Q: What does r2SCAN give for ordered Hf0.5Zr0.5O2 in P-1, No. 2?
A: The most intense Raman peak is 480 cm^-1, the percentage contribution of the strongest mode to the total integrated Raman intensity is 18, the scattering efficiency of the strongest Raman line is 120 ×10⁻⁹ per cm per sr, the combined scattering efficiency of all Raman-active modes is 670 ×10⁻⁹ per cm per sr and the isotropic average of the electronic dielectric tensor is 4.70.

Task: estimate the HSE06 result for Cd2AsAt in I-42d, No. 122.
Answer: maximum phonon frequency at Γ (simulation cell) 244.1 cm^-1

Q: What does LDA give for RbLi2BrCl2 in Immm (-1.6% uniaxial strain along [010])?
A: The atomic volume is 22.3 A^3/atom.

Task: estimate the r2SCAN result for ScNi2/AlN (10-10).
Answer: energy per unit interface area 1.83 J/m²

Task: estimate the r2SCAN result for Ca3AlTi2Si3O14F (10-4) in P-1, No. 2.
Answer: surface energy 0.84 J/m²

Task: estimate the r2SCAN result for CeRhAl in Pnma, No. 62.
Answer: bulk resistivity times mean free path along the axis where the product is largest 42.7 ×10⁻¹⁶ Ω m² and transport spin polarisation -32 %

Q: What does r2SCAN+D3(BJ) give for KTe in Pbam?
A: The frequency of the lowest Γ-point optical mode (negative values denote imaginary frequencies) is 27.91 cm^-1.

Task: estimate the r2SCAN+rVV10 result for CsVPS5 in P-1, No. 2.
Answer: C45 -3.3 GPa, C46 -0.1 GPa and C56 0.4 GPa

Task: estimate the PBEsol result for MgAuP in P63/mmc, No. 194 (remark: without LO-TO splitting).
Answer: top zone-centre optical mode 250 cm^-1

Q: What does r2SCAN with spin–orbit coupling give for Au2SnS3 in Cmc21, No. 36?
A: The intrinsic carrier conc. (T = 900 K) is 3.7e+16 cm^-3.

Q: What does HSE06 give for InCrSn2Cl8 in P-1?
A: The calculated minimum vertical gap between the valence and conduction bands is 2.74 eV and the calculated band-gap energy (incl. SOC) is 2.67 eV.

Task: estimate the r2SCAN+rVV10 result for PtHfTeSe6 in P2/m, No. 10.
Answer: total magnetic moment per atom 0.00 Bohr magnetons per atom

In the lab, Bi2CuO4 (kusachiite, P4/ncc) shows a density of 8.64 g/cm³ (X-ray density).
Task: estimate the r2SCAN+U result for copper bismuth oxide (Bi2CuO4) in I4cm, No. 108.
Answer: ΔE_hull 91 meV per atom, mass density 8.33 g/cm3 and heat of formation with spin-orbit effects included -1.037 eV per atom

Experimentally, unstrained ZnTe (F-43m) has an electron mass of 0.12 m_e (weighted average over directions).
Q: What does PBEsol+D3 give for hexagonal zinc telluride in P63mc, No. 186 (biaxially strained by +1.5% in the (11-20) plane)?
A: The electron band mass is 0.09 m_0.

Q: What does r2SCAN give for the neutral V(Sr) defect in SrMnSbF in P4/nmm, No. 129 (Sr-rich chemical potentials)?
A: The E_f (unrelaxed) is 5.55 eV and the net magnetic moment change Δμ is 0.0 Bohr magnetons.

Q: What does r2SCAN give for Ce3Os in Pnma?
A: The formation enthalpy is -0.14 eV per atom.